DFT results

* triclinic NbV$_3$(PO$_4$)$_6$ [P1]: r²SCAN+U shifted to the HSE06 gap static refractive index n(0) 1.99, high-frequency dielectric constant 3.96, index of refraction at 589 nm 2.66, zero-frequency electronic birefringence Δn(0) 0.074, Δn(589 nm) 1.160, photon energy at which the direct absorption coefficient reaches 1 μm⁻¹ 2.08 eV
* SmScSe3 [Cmcm]: r²SCAN shifted to the HSE06 gap static refractive index n(0) 2.90, high-frequency dielectric constant 8.39, index of refraction at 589 nm 3.32, zero-frequency electronic birefringence Δn(0) 0.094, Δn(589 nm) 0.080, photon energy at which the direct absorption coefficient reaches 1 μm⁻¹ 1.87 eV
* rhombohedral Be$_2$(BO$_3$)F [R$\bar{3}$c]: r²SCAN shifted to the HSE06 gap static refractive index n(0) 1.47, high-frequency dielectric constant 2.17, index of refraction at 589 nm 1.48, zero-frequency electronic birefringence Δn(0) 0.072, Δn(589 nm) 0.074, Abbe number 100
* Rb2Tl2S3 [C2/m]: r²SCAN+rVV10 shifted to the HSE06 gap static refractive index n(0) 3.03, high-frequency dielectric constant 9.18, zero-frequency electronic birefringence Δn(0) 2.084, Δn(589 nm) 0.970, photon energy at which the direct absorption coefficient reaches 1 μm⁻¹ 1.21 eV, computed optical absorption onset relative to E$_g$ 0.26 eV
* RaPbTeO6 [P312]: r²SCAN shifted to the HSE06 gap static refractive index n(0) 1.89, high-frequency dielectric constant 3.56, index of refraction at 589 nm 1.94, zero-frequency electronic birefringence Δn(0) 0.068, Δn(589 nm) 0.078, Abbe number 24
* orthorhombic Na$_2$Pd(NO$_2$)$_4$ [Pna2$_1$]: r²SCAN shifted to the HSE06 gap static refractive index n(0) 1.82, high-frequency dielectric constant 3.29, index of refraction at 589 nm 1.88, zero-frequency electronic birefringence Δn(0) 0.111, Δn(589 nm) 0.110, Abbe number 16
* tetragonal CuHgMnSnSe$_4$ [I$\bar{4}$]: r²SCAN+rVV10 shifted to the HSE06 gap static refractive index n(0) 4.58, high-frequency dielectric constant 20.9, index of refraction at 589 nm 3.09, zero-frequency electronic birefringence Δn(0) 2.071, Δn(589 nm) 0.438, photon energy at which the direct absorption coefficient reaches 1 μm⁻¹ 0.51 eV
* tetragonal LaAg$_2$PuO$_2$Se$_2$ [P4mm]: r²SCAN shifted to the HSE06 gap static refractive index n(0) 2.57, high-frequency dielectric constant 6.62, index of refraction at 589 nm 2.82, zero-frequency electronic birefringence Δn(0) 0.059, Δn(589 nm) 0.045, photon energy at which the direct absorption coefficient reaches 1 μm⁻¹ 2.02 eV
* Ga2TiF8 [C2/m]: r²SCAN+U shifted to the HSE06 gap static refractive index n(0) 1.70, high-frequency dielectric constant 2.90, index of refraction at 589 nm 1.77, zero-frequency electronic birefringence Δn(0) 0.109, Δn(589 nm) 0.187, Abbe number 11
* cubic Zn$_3$BeS$_4$ [P$\bar{4}$3m]: r²SCAN shifted to the HSE06 gap static refractive index n(0) 2.28, high-frequency dielectric constant 5.18, index of refraction at 589 nm 2.35, Abbe number 23, photon energy at which the direct absorption coefficient reaches 1 μm⁻¹ 4.04 eV, computed optical absorption onset relative to E$_g$ 0.02 eV
* orthorhombic K$_2$HfTiO$_5$ [Cmc2$_1$]: r²SCAN shifted to the HSE06 gap static refractive index n(0) 1.84, high-frequency dielectric constant 3.38, index of refraction at 589 nm 1.87, zero-frequency electronic birefringence Δn(0) 0.016, Δn(589 nm) 0.020, Abbe number 38
* monoclinic Sr$_2$Bi$_2$O$_2$S$_3$ [C2/m]: r²SCAN shifted to the HSE06 gap static refractive index n(0) 2.71, high-frequency dielectric constant 7.35, index of refraction at 589 nm 3.08, zero-frequency electronic birefringence Δn(0) 0.706, Δn(589 nm) 1.079, photon energy at which the direct absorption coefficient reaches 1 μm⁻¹ 2.23 eV
* triclinic K$_4$V$_2$O$_3$(SO$_4$)$_4$ [P$\bar{1}$]: r²SCAN shifted to the HSE06 gap static refractive index n(0) 1.68, high-frequency dielectric constant 2.83, index of refraction at 589 nm 1.72, zero-frequency electronic birefringence Δn(0) 0.050, Δn(589 nm) 0.047, Abbe number 23
* monoclinic FeNpO$_4$ [P2$_1$/c]: r²SCAN+U shifted to the HSE06 gap static refractive index n(0) 2.53, high-frequency dielectric constant 6.41, index of refraction at 589 nm 2.63, zero-frequency electronic birefringence Δn(0) 0.286, Δn(589 nm) 0.139, photon energy at which the direct absorption coefficient reaches 1 μm⁻¹ 1.38 eV
* tetragonal CmTeF [P4/nmm]: r²SCAN shifted to the HSE06 gap static refractive index n(0) 2.89, high-frequency dielectric constant 8.35, index of refraction at 589 nm 3.41, zero-frequency electronic birefringence Δn(0) 0.270, Δn(589 nm) 0.335, photon energy at which the direct absorption coefficient reaches 1 μm⁻¹ 1.71 eV
* orthorhombic Cs$_2$PdAs$_2$ [Cmcm]: r²SCAN+rVV10 shifted to the HSE06 gap static refractive index n(0) 2.73, high-frequency dielectric constant 7.45, index of refraction at 589 nm 4.08, zero-frequency electronic birefringence Δn(0) 0.274, Δn(589 nm) 1.750, photon energy at which the direct absorption coefficient reaches 1 μm⁻¹ 2.01 eV